Computed values

## hexagonal ScTaN$_2$ (space group #194)
r2SCAN meta-GGA results
energy above hull: 0.0 meV/atom
cohesive energy: 7.26 eV/atom
states at Fermi level: 0.007 per eV per atom
unenhanced Sommerfeld coefficient: 0.064 mJ/(mol K²)
density: 9.83 g/cm³
formation energy with spin-orbit coupling: -1.861 eV/atom

## trigonal BaEuCu$_2$Sb$_2$ (space group #164)
r2SCAN+rVV10 results
energy above hull: 0.0 meV/atom
cohesive energy: 3.92 eV/atom
states at Fermi level: 0.18 per eV per atom
unenhanced Sommerfeld coefficient: 2.52 mJ/(mol K²)
density: 6.94 g/cm³
formation energy with spin-orbit coupling: -0.841 eV/atom